## RuNiSi4 (space group P4/mmm)
LAK results
enthalpy of formation: -0.21 eV per atom

## NaNbN2 (space group R-3m, No. 166)
SCAN results
cell volume per atom: 11.8 Å³ per atom